First-principles data

Crystal & Symmetry & Case & Theory & Result \\
\hline
Sr2SnS5 & P21212 & (041) surface, ending in S (out of SnS5) over Sr4S3, 2 S, SnS4 (out of SnS5) and Sn & r²SCAN & surface relaxation Δz of the outer S atoms (relative to the slab center, outward positive) -0.07 angstrom \\
C$_{12}$H$_{12}$Cl$_{4}$Cu$_{2}$N$_{6}$ & C2/c & (11-1) facet, H (out of 3 H) termination above 2 H (out of 3 H) and 2 H & r2SCAN+rVV10 & surface relaxation Δz of the outer H atoms (relative to the slab center, outward positive) -0.38 angstrom \\